Simulation summary

Compound & Space group & Method & Result \\
\hline
orthorhombic Bi2Ni8P & #71 & PBEsol & unit-cell volume (Z = 2) 290.9 Å³ \\
tetragonal GaRh2B2 & #139 & r²SCAN & unit-cell volume (10 atoms) 110.8 Å³; volume per atom 11.08 Å³ \\
rhombohedral Cd2Pb3Te5 & #166 & MACE-MPA-0 (machine-learned potential) & unit-cell volume (hexagonal axes) 976.7 Å³; number of formula units Z 3; volume per atom 32.56 Å³ \\
cubic Os2RbC6 & #227 & r²SCAN+rVV10 & unit-cell volume (Z = 8) 1356 Å³ \\
LaMg2 & P63/mmc & PBEsol & unit-cell volume 327.5 Å³; number of formula units Z 4 \\
GeH4 & Pmma & rev-vdW-DF2 & unit-cell volume (10 atoms) 134.7 Å³ \\
tetragonal Nb2TiSi2 & #127 & r²SCAN-L & unit-cell volume 155.4 Å³; number of atoms in the cell 10; volume per atom 15.54 Å³ \\
Ba3Nb3O6(BO3)2 & P-62m & r²SCAN & unit-cell volume 278.4 Å³; number of atoms in the cell 20 \\
rhombohedral ZnHf2C & #166 & r²SCAN & unit-cell volume (hexagonal axes) 191.9 Å³; number of formula units Z 3; volume per atom 16.00 Å³ \\
trigonal Cd2RaSb2 & #164 & PBEsol & unit-cell volume 163.3 Å³; number of formula units Z 1; volume per atom 32.66 Å³ \\
tetragonal ZnCo2Hf & #123 & r²SCAN & unit-cell volume 55.20 Å³; number of atoms in the cell 4 \\
B1 SiC & - & MS2 & unit-cell volume 65.64 Å³; number of formula units Z 4; volume per atom 8.205 Å³ \\
triclinic ZrNO4 & #2 & r²SCAN+rVV10 & unit-cell volume (Z = 12) 864.7 Å³ \\
tetragonal Zn3Mg4O7 & #139 & PET-OMAD-S (machine-learned potential) & unit-cell volume 266.7 Å³; number of atoms in the cell 28 \\
cubic Cd8Co4C & #227 & PBE & unit-cell volume (Z = 8) 1759 Å³ \\
orthorhombic Be3ZnMgSe3S2 & #36 & r²SCAN+rVV10 & unit-cell volume (Z = 4) 741.6 Å³ \\
monoclinic Mo4V6TiHf3 & #8 & PET-MAD-S 1.6 (machine-learned potential) & unit-cell volume (28 atoms) 447.0 Å³ \\
tetragonal NiMoTi2 & #123 & MACE-MPA-0 (machine-learned potential) & unit-cell volume (Z = 1) 59.34 Å³ \\
rutile GeO2 & #136 & MS2 & unit-cell volume (Z = 2) 55.56 Å³ \\
monoclinic Cd5CaSe6 & #12 & PET-OMat-S (machine-learned potential) & unit-cell volume (Z = 2) 582.2 Å³ \\
cubic Cu4YLi & #216 & rSCAN & unit-cell volume (24 atoms) 356.7 Å³ \\
rock-salt CdTe & - & r²SCAN+rVV10 & unit-cell volume (8 atoms) 221.4 Å³; volume per atom 27.68 Å³ \\
monoclinic Y2InScN4 & #8 & r²SCAN & unit-cell volume 214.6 Å³; number of formula units Z 2 \\
tetragonal NbTaS & #129 & r²SCAN & unit-cell volume 103.8 Å³; number of formula units Z 2 \\
tetragonal Cu2ScY & #123 & r²SCAN & unit-cell volume 75.24 Å³; number of formula units Z 1; volume per atom 18.81 Å³ \\
tetragonal Ga2MoTa2 & #127 & SG4 & unit-cell volume 157.7 Å³; number of formula units Z 2 \\
orthorhombic Hg3SeTe2 & #44 & Stillinger-Weber (force field) & unit-cell volume 381.0 Å³; number of atoms in the cell 12 \\
hexagonal SnTi4MgC2 & #187 & PBEsol & unit-cell volume 119.0 Å³; number of formula units Z 1 \\
tetragonal TlSe & - & r²SCAN+rVV10 & unit-cell volume 452.3 Å³; number of atoms in the cell 16 \\
monoclinic Pt2GeSi & #4 & r²SCAN & unit-cell volume 136.6 Å³; number of atoms in the cell 8 \\
Ga3Al2PAs4 & R3m & PBEsol0 & unit-cell volume (hexagonal axes, 30 atoms) 655.5 Å³ \\
orthorhombic Ta2O5 & #25 & PBE & unit-cell volume 178.6 Å³; number of atoms in the cell 14 \\